Formula; Space group; Case; Theory; Long-time d-shell moment in the paramagnet (maximum over sites) [Bohr magnetons]; Largest unscreened (instantaneous) d-shell local moment [Bohr magnetons]
rhombohedral Ba6Ni5O15; R32; barium-site calcium (Ca_Ba) (8-fold site), 1 out of 6; PBEsol+DMFT; 1.920; 1.949